DFT results

monoclinic O₄TiZr (P2/c) by r²SCAN => cell volume 127.2 Å³, number of atoms in the cell 12
triclinic F₆HPbTl (P1) by GGA-PBEsol (remark: doubtful) => cell volume (Z = 1) 150.0 Å³, volume per atom 16.66 Å³
rhombohedral CdCl₂ (R3̄m) by HSEsol => cell volume (hexagonal axes, 9 atoms) 240.1 Å³, volume per atom 26.68 Å³
trigonal O₂Ti (P3₁21) by r²SCAN => cell volume 161.6 Å³, number of formula units Z 3
orthorhombic HfLa₆Sc₂ (Immm) by MS0 => unit cell volume (18 atoms) 560.0 Å³
NaTiSe4 (P21/c) by GGA-PBEsol => unit cell volume 1133 Å³, number of atoms in the cell 48
farringtonite Mg3(PO4)2 (P21/c) by r²SCAN => volume of the unit cell (26 atoms) 316.7 Å³
TaRuAu (I4mm) by PET-OMAD-S (machine-learned potential) => volume of the unit cell (Z = 2) 96.24 Å³
KSi2BS6 (C2) by r²SCAN => volume of the unit cell 471.4 Å³, number of atoms in the cell 20
orthorhombic GeSi₃Ti₄ (Cmmm) by GGA-PBEsol => unit cell volume 233.8 Å³, number of atoms in the cell 16
trigonal Hf₄Te₉ (P3̄m1) by r²SCAN+rVV10 => cell volume V 809.1 Å³, number of atoms in the cell 26, volume per atom 31.12 Å³
BaCrF5 (P212121) by r²SCAN+rVV10 => volume of the unit cell (Z = 4) 380.2 Å³, volume per atom 13.58 Å³
CsAg5Te3 (P42/mnm) by LAK => unit cell volume 1097 Å³, number of atoms in the cell 36
cubic Li₇Zn (Fm3̄m) by rVV10 => unit cell volume (Z = 4) 568.3 Å³
ZrPd7As2 (I4/mmm) by r²SCAN+D3(BJ)-ATM => volume of the unit cell (20 atoms) 326.9 Å³
RuCo2NiSi8 (R3m) by GGA-PBEsol => unit cell volume (hexagonal axes) 473.2 Å³, number of atoms in the cell 36